Calculated properties

formula, space group, method, remark, total spin moment per formula unit [μB]
CdHg2MnS4, Cm, HSE06, not the ground state, 5.00
monoclinic calcium bismuth manganese oxide (Ca₂BiMnO₆), "P2₁/c, monoclinic", r2SCAN, -, 0.00
orthorhombic manganese gold silicide (Mn₂Au₅Si), "Pbam, orthorhombic", LDA, another spin order may be lower, 8.34
triclinic silver zirconium fluoride (AgZrF₆), "P-1, triclinic", r2SCAN, -, 0.00
cubic molybdenum zinc nitride (Mo₃Zn₂N), "P4₁32, cubic", r2SCAN, -, 0.00
SrHfAs2, R-3m, r²SCAN+rVV10, -, 0.00
orthorhombic Fe-Co compound Fe₅Co, "Cmmm, orthorhombic", v2-sregTM, -, 14.33
orthorhombic RuOF₃, "Immm, orthorhombic", r2SCAN, -, 0.00